First-principles data

CrRuCa₂O₆ (P4/mmm) | r2SCAN | magnetic moment per formula unit: 0.00 μB
BiCoLa₃ (Pm-3m) | r2SCAN+rVV10 | magnetic moment: 0.00 μB per formula unit
LiCr4MoS8 (P2/m) | r2SCAN | net magnetic moment per formula unit: 0.00 μB
CrInMgSe₄ (Imma) | r2SCAN | magnetic moment per formula unit: 0.00 μB
Pb₁₅TlSe₁₆ (Im-3m) | r2SCAN+rVV10 | magnetic moment per formula unit: 0.00 μB
SrCa2MoO6 (R3) | r2SCAN | net magnetic moment: 0.00 μB/formula unit
AgPdEr₂ (P4/mmm) | PBEsol (remark: another spin order may be lower) | net magnetic moment: 4.97 μB/formula unit
Fe2P-type titanium dioxide | PBE | net moment: 0.00 μB per formula unit
Ba₂Tl₂Te₃ (I2₁3) | r2SCAN+rVV10 | total spin moment: 0.00 μB per formula unit
MnNi₄Ge₃ (Im-3m) | HSE06 (remark: not the ground state) | total spin moment: 4.61 μB/formula unit
In₄CdSb₄S (R3m) | r2SCAN+rVV10 | total magnetic moment: 0.00 μB per formula unit
Ti₄SiN₂ (Cmcm) | r2SCAN | magnetic moment: 0.00 μB per formula unit
Ir₃Co₃Nb₂ (Amm2) | r2SCAN | net magnetic moment: 0.00 μB per formula unit
IrScTe (F-43m) | r2SCAN | net magnetic moment: 0.00 μB/formula unit
spinel cadmium thioaluminate | r2SCANh | magnetic moment: 0.00 μB/formula unit
Al₃O₆B (P-3) | r2SCAN+rVV10 | magnetic moment per formula unit: 0.00 μB
InScSe₃ (R3c) | r2SCAN | total spin moment: 0.00 μB/formula unit
Ga₂Ru₃Ge₃ (P-4n2) | r2SCAN | magnetic moment: 0.00 μB/formula unit
As₂F₄ (Pnnm) | r2SCAN+D4 | net moment: 0.00 μB per formula unit
La3Mg7Ga4 (C2/m) | r2SCAN | magnetic moment per formula unit: 0.00 μB
RbCuMnS2 (I-4m2) | PBEsol | net moment per formula unit: 0.00 μB
FeY₂O₄ (I4/mmm) | LDA (remark: another spin order may be lower) | net moment per formula unit: 2.51 μB
FeMn₂CrZr₂ (C2/m) | rVV10 (remark: doubtful; another spin order may be lower) | total magnetic moment: 3.11 μB/formula unit
Fe₂SrOSe₂ (Pmmn) | r2SCAN | total spin moment: 0.00 μB/formula unit